DFT results

ordered AgInSe0.5S1.5 (Pm) by PET-OMat-S (machine-learned potential) -> E_form -0.38 eV atom⁻¹